Calculated properties

Calculations on CTe2 (Pbcn) (ε_biax = +2.4% in the (001) plane, all other strains zero) with r2SCAN+D3(BJ) (remark: doubtful) yield an effective mass of electrons of 0.84 mₑ.

With r²SCAN, we obtain for La2Ru3IrGe4 (lanthanum ruthenium iridium germanide) (P-4m2) a mean imaginary part of the interband dielectric function from 800 to 2500 nm of 20.

Calculations on Mg2BiN (magnesium bismuth nitride) (P63/mmc) with r²SCAN yield a net transport spin polarization along the majority-spin direction of 0.00 %, a minimum plasma energy ħω_p over all directions of 0.22 eV, a free-carrier plasma frequency along the direction where it is highest of 7.69 eV, a ρλ product of 21.5 10⁻¹⁶ Ω m², a ρλ along the best axis of 14.4 10⁻¹⁶ Ω m² and a Fermi velocity (RMS average) of 17.23 10⁵ m/s.

With r²SCAN, we obtain for SrDy2O4 (strontium dysprosium oxide) (Pnma) an αe of 2.75, a polaron binding energy for electrons of 176 meV, a polaron-renormalized electron effective mass of 1.4 mₑ and an effective LO phonon energy ħω_LO of 62 meV.

Calculations on BaSrMnTe3 (barium strontium manganese telluride) (Pnma) with r2SCAN+rVV10 yield a n(Te 5p) per atom summed over filled states of 5.2 and a normalized first moment of the occupied Te 5p projected density of states about the VBM of -1.73 eV.

Calculations on Ag4HfSe4 (I-42m) with r2SCAN+rVV10 yield a formation energy from the elements of -0.50 eV/atom.

Calculations on Sc2IrPt intermetallic (P4/mmm) with r²SCAN (remark: metallic, and in good metals electrons carry most of the heat) yield a Pugh's ratio B/G of 2.92, a longitudinal sound velocity vL of 4.56 km s⁻¹, a transverse wave speed cT of 2.21 km s⁻¹, a Debye velocity of 2.49 km s⁻¹, a Debye temperature of 287 K and a theoretical minimum κL of 0.75 W m⁻¹ K⁻¹.

With mTASK, we obtain for substitutional Pb on the In site (site 1 of 4) in ordered InSe0.75S0.25 (R3m) (1 in every 16 substituted) (remark: doubtful: the moment doesn't fit the electron count, so bands are partly filled on this k-mesh) a total magnetic moment per cell of 0.778 Bohr magnetons and a largest on-site spin moment of 0.166 Bohr magnetons.